Ga2CrMoO6 (space group C2/c) by r2SCAN+U → S_vib at 50 K 7 J/(mol K), S_vib at 100 K 34 J/(mol K), S_vib at 200 K 103 J/(mol K), S_vib at 298 K 167 J/(mol K), S_vib at 600 K 313 J/(mol K), S_vib at 1000 K 433 J/(mol K)
orthorhombic samarium(III) bromide (SmBr3) (space group Cmcm) by r2SCAN+rVV10 → S_vib at 50 K 26.8 J/(mol K), S_vib at 100 K 71.2 J/(mol K), S_vib at 200 K 131.6 J/(mol K), S_vib at 298 K 170.0 J/(mol K), S_vib at 600 K 238.8 J/(mol K), S_vib at 1000 K 289.2 J/(mol K)